formula, symmetry, system, theory, result, measured
tetragonal Ga1 S3 Sc4, "I4/mmm, no. 139", -, DFT (r2SCAN), energy above hull (E_hull) 23 meV/atom; cohesive energy of the solid 5.23 eV atom⁻¹; electronic DOS g(EF) 0.25 per eV per atom; bare electronic specific heat coefficient γ 4.64 mJ/(mol K²); ρ_calc 3.87 g/cm^3, -
hexagonal Mg2 Sc1 Zn6, "P6/mmm, no. 191", -, DFT (r2SCAN), energy above hull (E_hull) 60 meV/atom; cohesive energy of the solid 2.00 eV atom⁻¹; electronic DOS g(EF) 0.48 per eV per atom; bare electronic specific heat coefficient γ 10.26 mJ/(mol K²); ρ_calc 5.37 g/cm^3, -
tetragonal Cu1 Sb3 V2, "P4̄m2, no. 115", -, DFT (r2SCAN), energy above hull (E_hull) 123 meV/atom; cohesive energy of the solid 3.55 eV atom⁻¹; electronic DOS g(EF) 0.23 per eV per atom; bare electronic specific heat coefficient γ 3.18 mJ/(mol K²); ρ_calc 7.96 g/cm^3; formation energy E_f calculated with spin–orbit coupling (SOC) -0.066 eV atom⁻¹, -
orthorhombic As3 Ba6 O1, "Cmc2₁, no. 36", -, r2SCAN+rVV10, energy above hull (E_hull) 73 meV/atom; cohesive energy of the solid 4.07 eV atom⁻¹; electronic DOS g(EF) 0.27 per eV per atom; bare electronic specific heat coefficient γ 6.3 mJ/(mol K²); ρ_calc 4.64 g/cm^3, -
rhombohedral Cu1 K5 Sb2, "R3̄m, no. 166", -, r2SCAN+rVV10, phonon entropy Sph(50 K) 78.4 J/(mol K); phonon entropy Sph(100 K) 178.4 J/(mol K); phonon entropy Sph(200 K) 304.0 J/(mol K); phonon entropy Sph(298 K) 380.8 J/(mol K); phonon entropy Sph(600 K) 518.4 J/(mol K); phonon entropy Sph(1000 K) 620.0 J/(mol K), -
tetragonal Ca4 Mg1 Sn3, "I4/mcm, no. 140", -, DFT (r2SCAN), energy above hull (E_hull) 13 meV/atom; cohesive energy of the solid 3.18 eV atom⁻¹; electronic DOS g(EF) 0.84 per eV per atom; bare electronic specific heat coefficient γ 15.84 mJ/(mol K²); ρ_calc 3.93 g/cm^3; formation energy E_f calculated with spin–orbit coupling (SOC) -0.710 eV atom⁻¹, -
rhombohedral magnesium telluride (MgTe), "R3m, no. 160", -, PET-OMAD-S (machine-learned potential), frequency of the lowest Γ-point optical mode (negative values denote imaginary frequencies) 32.09 cm-1; average linear thermal expansion coefficient at room temperature 1.549 ×10⁻⁶ K⁻¹; Grüneisen parameter at room temperature 0.147; constant-pressure heat capacity at room temperature 47.04 J/(mol K); third-law entropy at 298.15 K 77.60 J/(mol K), "MgTe (hexagonal, P63mc): standard entropy 74.5 J/(mol K) (298 K)"
ScHf6N8, Fm-3m, -, DFT (r2SCAN), phonon entropy Sph(50 K) 21 J/(mol K); phonon entropy Sph(100 K) 80 J/(mol K); phonon entropy Sph(200 K) 196 J/(mol K); phonon entropy Sph(298 K) 300 J/(mol K); phonon entropy Sph(600 K) 525 J/(mol K); phonon entropy Sph(1000 K) 708 J/(mol K), -
La2HfO5, Cmcm, -, DFT (r2SCAN), phonon entropy Sph(50 K) 16.0 J/(mol K); phonon entropy Sph(100 K) 54.4 J/(mol K); phonon entropy Sph(200 K) 130.4 J/(mol K); phonon entropy Sph(298 K) 191.2 J/(mol K); phonon entropy Sph(600 K) 316.8 J/(mol K); phonon entropy Sph(1000 K) 415.2 J/(mol K), -
hexagonal Mo1 Ru3, "P6̄m2, no. 187", -, DFT (r2SCAN), phonon entropy Sph(50 K) 7.2 J/(mol K); phonon entropy Sph(100 K) 34.8 J/(mol K); phonon entropy Sph(200 K) 87.2 J/(mol K); phonon entropy Sph(298 K) 123.2 J/(mol K); phonon entropy Sph(600 K) 190.8 J/(mol K); phonon entropy Sph(1000 K) 241.2 J/(mol K), -
trigonal Br2 N1 Sc2, "P3̄m1, no. 164", -, r2SCAN+rVV10, energy above hull (E_hull) 6 meV/atom; cohesive energy of the solid 5.20 eV atom⁻¹; electronic DOS g(EF) 0.33 per eV per atom; bare electronic specific heat coefficient γ 3.85 mJ/(mol K²); ρ_calc 4.64 g/cm^3, -
Fr2CuCrS4, Fddd, -, r2SCAN+rVV10, energy above hull (E_hull) 1 meV/atom; electronic DOS g(EF) 0.49 per eV per atom; bare electronic specific heat coefficient γ 9.28 mJ/(mol K²); ρ_calc 4.91 g/cm^3; formation energy E_f calculated with spin–orbit coupling (SOC) -0.986 eV atom⁻¹, -
cubic Nb1 Rh1 Ta1 Ti1 (110), "F4̄3m, no. 216", 4.5-Å-thick slab, PBEsol+DMFT, linear specific heat coefficient γ 9.292 mJ/(mol K²), -
Ti3AlC, Pm-3m, -, PBEsol+DMFT, linear specific heat coefficient γ 7.580 mJ/(mol K²), -
tetragonal Np1 O4 Rb2, "I4/mmm, no. 139", -, "harmonic phonons (r2SCAN+U, with PBEsol+U's Born charges)", "ratio of upper to lower edge of the lowest phonon band gap (r2SCAN+U, 1 if no gap) 1.07; zero-point vibrational energy (ZPVE) calculated with r2SCAN+U 45.9 meV/atom; S_vib (298 K, r2SCAN+U) 207.9 J/(mol K); r2SCAN+U harmonic constant-volume heat capacity at 298 K 150.5 J/(mol K)", -
monoclinic Ba2 Ga1 N1 Zn1, "P2₁/m, no. 11", -, r2SCAN+rVV10, energy above hull (E_hull) 96 meV/atom; cohesive energy of the solid 3.28 eV atom⁻¹; electronic DOS g(EF) 0.42 per eV per atom; bare electronic specific heat coefficient γ 4.95 mJ/(mol K²); ρ_calc 5.21 g/cm^3, -